* Ge4 S1 Sn1 Te4 (#166): r²SCAN cell volume (hexagonal axes) 783.3 Å³, number of formula units Z 3, volume per atom 26.11 Å³
* CsLiTeBr4Cl2 (C2): AM05 cell volume 681.9 Å³, number of formula units Z 2
* CoNiFe (Imm2): HSE cell volume (Z = 2) 71.51 Å³
* Lu2Sc2In2O (Fmmm): GGA-PBEsol (remark: doubtful: it relaxed to a cell whose proportions differ from the given one's by over 8%) cell volume 586.9 Å³, number of formula units Z 4
* Hg1 Mn4 S1 Te4 (#160): HSE12 (remark: not the ground state) cell volume (hexagonal axes) 939.0 Å³, number of formula units Z 3
* ScRuRhAl (F-43m): GGA-PBE cell volume 241.0 Å³, number of formula units Z 4
* Ba2CoNi3Si4 (P-4m2): GGA-PBEsol cell volume (Z = 1) 184.8 Å³
* HgMg2S2Se (P3m1): DFT-LDA cell volume (6 atoms) 143.2 Å³